YbZn2Sb2 [P-3m1, no. 164], n-type carriers / r2SCAN with spin–orbit coupling (remark: The undoped crystal's own electrons and holes change the coefficient by 10 μV/K or more up to 10²⁰ per cm³ at 300 K, up to 10²¹ at 600 K and up to 10²¹ at 900 K, and the second set's often at heavier doping and lower temperature too. Those values hang on the overlap, and on giving electrons and holes the same relaxation time. r2SCAN can close a real gap) / highest power factor over relaxation time (300 K) 15 ×10¹⁰ W/(m K² s) / highest power factor over relaxation time (600 K) 42 ×10¹⁰ W/(m K² s) / highest power factor over relaxation time (900 K) 70 ×10¹⁰ W/(m K² s)
MgLaCuP2 [P3m1, no. 156] / DFT-LDA / lowest optical phonon at the zone centre (negative if imaginary) 106.4 cm⁻¹
Ag3(SO4)F [P-43m, no. 215] / r2SCAN meta-GGA / elastic constant (C11) 81.0 GPa / elastic constant (C12) 70.4 GPa / elastic constant (C44) 9.1 GPa
HgS0.881Te0.119 [P3221], random alloy / r2SCAN+rVV10 / energy of formation -0.2 eV/atom
Mg2Rh3Al5 [C2/c, no. 15] / r2SCAN meta-GGA / states at the Fermi level per eV per atom of its element (Rh 4d) 0.46 / states at the Fermi level per eV per atom of its element (Al 3p) 0.31
LuReN3 [Pnma, no. 62], (120) slab / r2SCAN meta-GGA / surface energy 1.3 J/m2
HfCrRuGa [F-43m] / r2SCAN meta-GGA / sizes of spin moments (with spin-orbit coupling, Cr) 3.09 μB / net spin moment (with spin-orbit coupling) 3.00 μB per formula unit
TiN [Fm-3m], As migration by the vacancy mechanism, rock-salt, on N's site, paired with a vacancy of N / r2SCAN meta-GGA / migration barrier (in all three dimensions) 3.55 eV / top of the highest hop in which the guest moves 3.29 eV
Zr5Mo [P4/mmm], Mn substituting for Zr (next to 4 Mo and 9 Zr), 1 in 20 / HSE06 hybrid DFT (remark: doubtful: the cells may differ in a second way, such as a distortion that only some of them made, so their differences needn't come from the stated change) / substitution energy 0.2 eV
Zr2Cu2In [P42/mnm, no. 136] / r2SCAN meta-GGA (remark: metallic, and in good metals electrons carry most of the heat) / bulk over shear modulus 1.91 / longitudinal sound speed 5.15 km/s / transverse sound speed 2.86 km/s / mean sound speed 3.18 km/s / Debye temperature 363 K / minimum lattice thermal conductivity 0.89 W/(m K)
C2H4Sb4 [P21/c, no. 14], +2% biaxial strain in (010), no Poisson relaxation / HSE06+D3(BJ) / density of states within about 0.4 eV of the Fermi level 0.119 states/eV per atom
Ti3V2W(PO4)6 [R3] / r2SCAN+U and HSE06 (remark: signs depend on the cell's orientation) / piezoelectric stress coefficient (e11) 0.04 C/m² / piezoelectric stress coefficient (e14) 0.05 C/m² / piezoelectric stress coefficient (e15) 0.03 C/m² / piezoelectric stress coefficient (e22) 0.00 C/m² / piezoelectric stress coefficient (e31) 0.01 C/m² / piezoelectric stress coefficient (e33) 0.09 C/m²
Ba2Zn3InGe4 [P-4m2, no. 115] / r2SCAN meta-GGA / interband ε2 (3 eV) 19 / interband ε2 (5 eV) 6.5
D022 VPt3 / PBEsol+SOC / density of states within about 0.2 eV of the Fermi level 0.956 states/eV per atom / largest spin moment on one atom 0.585 μB / largest orbital moment on one atom, in size 0.053 μB; vs experiment: VPt3 (phase not stated): ordered moment = 1 μB (for V, 1.7 K, atomically ordered)
HfS2 [R-3m], O on S's site, in the growth that favours it most / r2SCAN+rVV10 with HSE06 band edges / formation energy with Fermi level in mid gap 0.57 eV
Li2HfTiPd2In2 [P-4m2] / r2SCAN meta-GGA / field gradient's asymmetry (Ti) 0.00 / quadrupole coupling size (Ti) 2.04 MHz / highest NQR line (Ti) 0.437 MHz
BaMgP2O7 [P21/c] / r2SCAN meta-GGA / isochoric specific heat at 298 K 0.541 J/(g K)
V6WMo5 [Immm, no. 71] / r2SCAN meta-GGA (remark: metallic, and in good metals electrons carry most of the heat) / bulk over shear modulus 3.68 / longitudinal sound speed 5.91 km/s / transverse sound speed 2.64 km/s / mean sound speed 2.98 km/s / Debye temperature 365 K / minimum lattice thermal conductivity 1.1 W/(m K)
HfO2 [Pca21], Y on Hf's site next to a vacancy of O / HSE06 hybrid DFT / transition level above valence band (-1/-3) 5.47 eV / transition level below conduction band (-1/-3) 0.61 eV
Gd2OS2 [P21/c, no. 14], T = 600 K / r2SCAN meta-GGA / lattice thermal conductivity within one 100 nm grain (a) 1.3 W/(m K) / lattice thermal conductivity within one 100 nm grain (b) 1.7 W/(m K) / lattice thermal conductivity within one 100 nm grain (c) 1.5 W/(m K)
VB3 [C2/m, no. 12] / r2SCAN meta-GGA / bulk modulus 275 GPa
Sc2IrAu [P4/mmm, no. 123], Ir-193 Moessbauer spectrometry / r2SCAN meta-GGA / isomer shift against Ir metal (Ir) 1.39 mm/s
Y4TiO4Se4 [C2/m], holes / r2SCAN with spin–orbit coupling (remark: The undoped crystal's own electrons and holes change the coefficient by 10 μV/K or more up to 10¹⁸ per cm³ at 600 K and up to 10²⁰ at 900 K, and the second set's often at heavier doping and lower temperature too. Those values, of which some even have their sign reversed, hang on the gap, and on giving electrons and holes the same relaxation time. r2SCAN usually makes a gap too narrow. HSE06 gives these bands a gap of 1.18 eV) / Seebeck coefficient at 300 K (doping 1e+18 per cm³) 581 μV/K / Seebeck coefficient at 300 K (doping 1e+19 per cm³) 384 μV/K / Seebeck coefficient at 300 K (doping 1e+20 per cm³) 204 μV/K / Seebeck coefficient at 300 K (doping 1e+21 per cm³) 90 μV/K
Mg(H2PO4)2·2H2O [P21/c, no. 14] / r2SCAN+rVV10 and r2SCAN / electron Frohlich coupling 2.18 / electron polaron binding 192 meV / electron polaron mass 0.76 m_e / hole Frohlich coupling 11.9 / mean longitudinal polar phonon 86 meV